HfZrAu2Al2 (space group Amm2) by r2SCAN → unit cell volume 221.6 Å³, number of atoms in the cell 12, volume per atom 18.47 Å³
CrMo2N3 (space group P-6m2) by PET-OMat-S (machine-learned potential) → unit cell volume (Z = 1) 57.51 Å³
In3N2P (space group I-4m2) by HISS → unit-cell volume 216.1 Å³, number of formula units Z 2
LiO6Rb5 (space group Imm2) by HSE06 → conventional cell volume (Z = 2) 514.9 Å³, volume per atom 21.45 Å³